PBEsol+DMFT gives HfZnPd6 (P4/mmm) a calculated Eg of 0.0 eV.

r2SCAN meta-GGA gives Sr2TiO(PO4)2 (#9) a mean Bader basin volume V_Bader of Sr of 16.2 Å³, a mean Bader basin volume V_Bader of Ti of 7.0 Å³, a mean Bader basin volume V_Bader of P of 2.7 Å³ and a mean Bader basin volume V_Bader of O of 14.0 Å³.